Computed values

## trigonal SrCu2F6 [P-31m]
r2SCAN results
unit cell volume (Z = 1): 125.7 Å³
volume per atom: 13.97 Å³

## tetragonal CaYPd5AsP [P4mm]
PBEsol results
volume of the conventional unit cell (Z = 1): 151.7 Å³
volume per atom: 16.85 Å³

## cubic LuRu2In [Fm-3m]
r2SCAN results
conventional cell volume: 276.5 Å³
number of formula units Z: 4

## monoclinic Ba12CuAu5 [C2/m]
r2SCAN+rVV10 results
cell volume: 1725 Å³
number of atoms in the cell: 36

## cubic LiBa4Bi3O12 [Im-3m]
PBEsol results
conventional cell volume: 611.9 Å³
number of formula units Z: 2

## tetragonal IrPd3Pt12 [P4/mmm]
r2SCAN results
unit cell volume: 241.9 Å³
number of formula units Z: 1

## purple plague (AuAl2) [Fm-3m]
r2SCAN results
unit-cell volume (Z = 4): 216.7 Å³

## triclinic Mo2O2(PO4)(P2O7) [P-1]
r2SCAN+U results
conventional cell volume: 554.8 Å³
number of formula units Z: 2

## orthorhombic Eu2Fe4AsP3 [Amm2]
HSEsol results
conventional cell volume: 302.5 Å³
number of formula units Z: 2

## tetragonal La2VCrO6 [P4/mmm]
SevenNet-l3i5 (machine-learned potential) results
cell volume V: 123.1 Å³
number of formula units Z: 1
volume per atom: 12.31 Å³

## orthorhombic RbAuSe [Cmcm]
PBEsol results
volume of the conventional unit cell: 382.1 Å³
number of atoms in the cell: 12

## tetragonal Mg2PtRhCu4 [I4/mmm]
rMS-RPBEl results
cell volume (16 atoms): 215.9 Å³
volume per atom: 13.49 Å³

## triclinic C12H10Cl2ZnN2O4 [P-1]
r2SCAN+D3(BJ) results
unit cell volume (31 atoms): 319.0 Å³
volume per atom: 10.29 Å³

## trigonal YAlN2 [P3m1]
MACE-MPA-0 (machine-learned potential) results
unit cell volume: 57.77 Å³
number of atoms in the cell: 4
volume per atom: 14.44 Å³

## monoclinic BaSrGa2As2 [Pm]
MACE-MPA-0 (machine-learned potential) results
unit cell volume: 165.3 Å³
number of atoms in the cell: 6
volume per atom: 27.55 Å³

## monoclinic In3AlGaSb5 [Cm]
HSE06 results
unit cell volume: 651.1 Å³
number of formula units Z: 2